Simulation summary

formula; symmetry; method; result; experiment
monoclinic HgAg2SiTeS3; Cm; r²SCAN+rVV10; "phonon entropy at 50 K 73.6 J/(mol K); phonon entropy at 100 K 144.8 J/(mol K); phonon entropy at 200 K 247.2 J/(mol K); phonon entropy at 298 K 316.8 J/(mol K); phonon entropy at 600 K 449.6 J/(mol K); phonon entropy at 1000 K 549.6 J/(mol K)"; -
orthorhombic BiAgO3; Cmmm; r2SCAN; "hull distance 67 meV per atom; crystal binding energy relative to isolated atoms 3.39 eV/atom; N(EF) 0.22 per eV per atom; band-structure Sommerfeld coefficient γ_band 2.55 mJ/(mol K²); volumetric mass density 8.14 g cm⁻³; ΔEf with SOC -0.559 eV/atom"; BiAgO3 (ilmenite-type, R-3): density = 8.18 g/cm³ (296 K, from unit cell, neutron powder diffraction)
hexagonal Ti2S; P63/mmc; PBEsol+DMFT; Sommerfeld coefficient 5.415 mJ/(mol K²); -
rhombohedral InY3O6; R-3; r²SCAN, harmonic; "lattice vibrational entropy (r2SCAN, T = 298 K) 202 J/(mol K); highest zone-centre mode frequency from r²SCAN, neglecting LO–TO splitting 614 cm-1; r2SCAN imaginary soft-mode frequency (most negative value, 0 if none) 0 cm-1; lowest zone-center optical phonon frequency from r2SCAN (imaginary modes shown as negative) 98 cm-1; mode-averaged phonon frequency ω_avg from the r2SCAN meta-GGA 319 cm-1; E_ZPE (r2SCAN) 59.4 meV per atom"; -
Pd9GaSb2; P4/mmm; r2SCAN; "hull distance 36 meV per atom; crystal binding energy relative to isolated atoms 4.15 eV/atom; N(EF) 0.35 per eV per atom; band-structure Sommerfeld coefficient γ_band 9.8 mJ/(mol K²); volumetric mass density 11.21 g cm⁻³; ΔEf with SOC -0.412 eV/atom"; -
Fe5Ge2; C2/m; r2SCAN; "hull distance 59 meV per atom; crystal binding energy relative to isolated atoms 4.45 eV/atom; N(EF) 0.52 per eV per atom; band-structure Sommerfeld coefficient γ_band 8.54 mJ/(mol K²); volumetric mass density 8.06 g cm⁻³"; -
monoclinic ZnAu2Ag6; C2/m; r2SCAN; "hull distance 45 meV per atom; crystal binding energy relative to isolated atoms 2.88 eV/atom; N(EF) 0.25 per eV per atom; band-structure Sommerfeld coefficient γ_band 5.40 mJ/(mol K²); volumetric mass density 11.92 g cm⁻³; ΔEf with SOC -0.040 eV/atom"; -
Sr3Ge2Sb4; P21/c; r²SCAN, harmonic; "band-edge frequency ratio f_upper/f_lower of the first phononic bandgap calculated with r2SCAN (1 if no gap exists) 1.26; E_ZPE (r2SCAN) 21.4 meV per atom; lattice vibrational entropy (r2SCAN, T = 298 K) 387.0 J/(mol K)"; -